With r2SCAN, we obtain for KTlSnF6 in P-31c an electron density of states mass of 0.81 m_e, an effective density of conduction states at 300 K of 1.8e+19 per cm³, a distance to the next conduction band of 0.76 eV, a hole mass of 2.2 m_e, a hole density of states mass of 3.2 m_e and an effective density of valence states at 300 K of 1.4e+20 per cm³.
With r2SCAN, we obtain for Ba$_3$PbF$_8$ in I4/mmm, No. 139 an electron density of states mass of 1.4 m_e, an effective density of conduction states at 300 K of 4.3e+19 per cm³, a distance to the next conduction band of 0.40 eV, a hole mass of 4.6 m_e, a hole density of states mass of 7.4 m_e and an effective density of valence states at 300 K of 5e+20 per cm³.
Calculations on monoclinic zirconium tetrafluoride with r2SCAN yield an electron density of states mass of 1.4 m_e, an effective density of conduction states at 300 K of 4.1e+19 per cm³, a distance to the next conduction band of 0.81 eV, a hole mass of 6.4 m_e, a hole density of states mass of 8.6 m_e and an effective density of valence states at 300 K of 6.3e+20 per cm³.
Calculations on Ba$_2$Y$_2$O$_5$ in P4/mmm, No. 123 with r2SCAN yield an electron density of states mass of 0.74 m_e, an effective density of conduction states at 300 K of 1.6e+19 per cm³, a distance to the next conduction band of 2.43 eV, a hole mass of 1.6 m_e, a hole density of states mass of 2.7 m_e and an effective density of valence states at 300 K of 1.1e+20 per cm³.
With r2SCAN+U, we obtain for Cr$_3$Ti$_3$Nb$_2$O$_{16}$ in P1, No. 1 an electron density of states mass of 6.4 m_e, an effective density of conduction states at 300 K of 4e+20 per cm³, a distance to the next conduction band of its spin of 1.67 eV, a distance to the conduction bottom of the other spin of 1.58 eV, a hole mass of 6.3 m_e and a hole density of states mass of 3.8 m_e.
Calculations on Sr2YAg5S6 in C2/m with r2SCAN yield an electron density of states mass of 0.53 m_e, an effective density of conduction states at 300 K of 9.8e+18 per cm³, a distance to the next conduction band of 0.50 eV, a hole mass of 1.2 m_e, a hole density of states mass of 1.8 m_e and an effective density of valence states at 300 K of 5.9e+19 per cm³.
With r2SCAN, we obtain for AgBiSF2 in Cmcm an electron density of states mass of 0.74 m_e, an effective density of conduction states at 300 K of 1.6e+19 per cm³, a distance to the next conduction band of 0.06 eV, a hole mass of 1.6 m_e, a hole density of states mass of 3.4 m_e and an effective density of valence states at 300 K of 1.6e+20 per cm³.
With r2SCAN+rVV10, we obtain for Mg(ClO$_3$)$_2$·6H$_2$O in P2$_1$/c, No. 14 an electron density of states mass of 5.5 m_e, an effective density of conduction states at 300 K of 3.2e+20 per cm³, a distance to the next conduction band of 0.00 eV, a hole mass of 10 m_e, a hole density of states mass of 12 m_e and an effective density of valence states at 300 K of 1e+21 per cm³.
Calculations on Hg$_3$O(AsO$_4$) in P2$_1$/c, No. 14 with r2SCAN yield an electron density of states mass of 1.4 m_e, an effective density of conduction states at 300 K of 4.2e+19 per cm³, a distance to the next conduction band of 0.00 eV, a hole mass of 5.5 m_e, a hole density of states mass of 10 m_e and an effective density of valence states at 300 K of 8e+20 per cm³.
Calculations on RhNbO$_4$ in P2/c, No. 13 with r2SCAN yield an electron density of states mass of 0.98 m_e, an effective density of conduction states at 300 K of 2.4e+19 per cm³, a distance to the next conduction band of 0.16 eV, a hole mass of 1.7 m_e, a hole density of states mass of 2.5 m_e and an effective density of valence states at 300 K of 9.8e+19 per cm³.
Calculations on SrAl$_2$SiO$_3$N$_2$ in P2$_1$2$_1$2$_1$, No. 19 with r2SCAN yield an electron density of states mass of 0.40 m_e, an effective density of conduction states at 300 K of 6.3e+18 per cm³, a distance to the next conduction band of 1.30 eV, a hole mass of 6.2 m_e, a hole density of states mass of 6.4 m_e and an effective density of valence states at 300 K of 4.1e+20 per cm³.
Calculations on lithium niobite in P6$_3$/mmc, No. 194 with r2SCAN yield an electron density of states mass of 5.5 m_e, an effective density of conduction states at 300 K of 3.3e+20 per cm³, a distance to the next conduction band of 0.00 eV, a hole mass of 0.72 m_e, a hole density of states mass of 0.81 m_e and an effective density of valence states at 300 K of 1.8e+19 per cm³.